Within GGA-PBEsol, ZnMnIn2F6 (space group Fm-3m) (+2% equibiaxial strain in (110)) is found to have a lowest optical phonon frequency at Γ (imaginary shown as negative) of -29.69 cm⁻¹.

Fm-3m MgO(100) on Pa-3 ZnSe2(100) was studied in r2SCAN+rVV10, where its work of separation equals 0.33 J m⁻², its d_min (film–substrate) equals 2.95 Å and its potential step due to the interface dipole equals -0.12 eV.

Within r2SCAN meta-GGA, Sc8As4S3 (space group C2/m) is found to have a ħΩ_p of 2.9 eV, a r.m.s. band velocity at the Fermi level of 0.37 ×10⁶ m/s, a logarithmic average phonon frequency ω_log of 22 meV, a root-mean-square phonon energy ħω_2 weighted by electron–phonon coupling of 25 meV, a λ⟨ω²⟩ of 190 meV² and a phonon energy at which the cumulative electron-phonon coupling λ(ω) reaches half its total of 22 meV.

BaCaMg2Ag4 (space group R-3m) was studied in r2SCAN meta-GGA, where its volume equals 25.9 Å³ per atom.

Within r2SCAN with HSE06 band edges, Sb on Te's site in SrGeTeO6 (space group P312) (remark: further charges may be stable) is found to have a zero-phonon line for electron capture in charge state 0 of 3.23 eV, a d_FC (electron capture, initial charge state 0) of 1.31 eV, a mean phonon energy ħω for electron capture at q = 0 of 54 meV, a Huang–Rhys factor (lower bound) for electron capture in the 0 charge state of 24.5, a classical CC-diagram barrier to nonradiative electron trapping by a defect of charge 0 of 0.70 eV and a luminescence peak if a centre of charge 0 captures an electron radiatively of 1.92 eV.

Within r2SCAN meta-GGA, Al2Ir2Fe2TaTi (space group P-4m2) is found to have a worst-axis ρ_0λ of 413 ×10⁻¹⁶ Ω m².

Within r2SCAN meta-GGA, BeZn3S4 (space group R3m) is found to have a highest longitudinal piezoelectric constant e of 0.10 C m⁻², a maximum longitudinal piezoelectric strain coefficient of 0.9 pC/N, a largest shear piezoelectric modulus d of 1.5 pC/N, an absolute value of the hydrostatic piezoelectric modulus d_h of 0.1 pC/N, a maximum longitudinal g coefficient of 12.4 mV m/N and a maximum k_t² of 0.1 %.

Within HSE06 hybrid DFT, Cm2O2S (space group P-3m1) is found to have a calculated band gap of 3.75 eV.

Within GGA-PBEsol, Y2Fe2Si2C (space group C2/m) is found to have an E_form of -0.78 eV per atom.

Within r2SCAN meta-GGA, PtCo2S4 (space group Fd-3m) is found to have an Im ε_inter at ħω = 0.5 eV of 41, an Im ε_inter at ħω = 0.75 eV of 14, an Im ε_inter at ħω = 1 eV of 6.1, an Im ε_inter at ħω = 1.25 eV of 6.7, an Im ε_inter at ħω = 1.5 eV of 19 and an Im ε_inter at ħω = 2 eV of 20.

SnZrSi2CGe3 (space group Cm) was studied in GGA-PBEsol, where its lowest optical phonon frequency at Γ (imaginary shown as negative) equals 59.83 cm⁻¹.

Within r2SCAN meta-GGA, Ba6Ni25S27 (space group Pm-3m) is found to have a magnetization M of 0.01 μB per atom.

AlPdLaGe2 (space group I-4m2) was studied in r2SCAN meta-GGA, where its ratio of absorption cross-section to particle volume for a small sphere suspended in water at wavelengths of 400 to 700 nm equals 13 μm²/μm³ and its ratio of absorption cross-section to particle volume for a small sphere suspended in water at wavelengths of 700 to 1350 nm equals 6.0 μm²/μm³.

Within r2SCAN meta-GGA, DyNiGe (space group Pnma) is found to have an E_form of -0.85 eV per atom.

Within r2SCAN + SOC, Ga3V2Ti4 (space group C2/m) is found to have a V orbital magnetic moment (spin quantization axis along b) of -0.020 μB.

The (111) surface of Ba4YSbO8 (space group Cmmm) (ending in O over 2 Ba, from the bulk band edges) was studied in HSE06 hybrid DFT, where its surface electron affinity equals -0.16 eV.

Within HSE06 + SOC, electron carriers in Cs3As2Cl9 (space group P-3m1) is found to have a thermopower S with 1e+18 carriers/cm³ at 600 K of -669 μV/K, a thermopower S with 1e+19 carriers/cm³ at 600 K of -471 μV/K, a thermopower S with 1e+20 carriers/cm³ at 600 K of -275 μV/K and a thermopower S with 1e+21 carriers/cm³ at 600 K of -92 μV/K.

Within HSE06 + SOC, electron carriers in Bi2O6S (space group C2/c) is found to have a thermopower S with 1e+18 carriers/cm³ at 900 K of -720 μV/K, a thermopower S with 1e+19 carriers/cm³ at 900 K of -522 μV/K, a thermopower S with 1e+20 carriers/cm³ at 900 K of -327 μV/K and a thermopower S with 1e+21 carriers/cm³ at 900 K of -157 μV/K.

H in an interstitial position in monocalcium aluminate (CaAl2O4) (space group P21/m) (at the chemical potential limit most favorable to the defect) was studied in r2SCAN with HSE06 band edges, where its formation energy with the Fermi level at midgap equals 1.92 eV.

WAu4 (space group R-3m) was studied in GGA-PBEsol, where its volume equals 16.6 Å³ per atom.

Si2Te3S (space group C2) was studied in DFT-LDA, where its E_form equals -0.16 eV per atom.

scheelite-type SrMoO4 (space group I41/a) was studied in r2SCAN+U, where its E_form equals -2.68 eV per atom. Experimentally, it has a formation enthalpy of -370 kcal/mol (298 K).

Within HSE06 hybrid DFT, Mo3Nb4Cs4O14 (space group P-6) is found to have a calculated band gap of 1.77 eV.

Ga2Y6O (space group P21/c) was studied in r2SCAN meta-GGA, where its magnetization M equals 0.44 μB per atom.